First-principles data

Task: estimate the DFT-r2SCAN result for ScTiSiP (space group Pmmn).
Answer: volume of the conventional unit cell 269.1 Å³ and number of formula units Z 4

Task: estimate the r2SCAN+rVV10 result for RbAu(OH)4 (space group C2/m).
Answer: volume of the conventional unit cell (20 atoms) 229.6 Å³ and volume per atom 11.48 Å³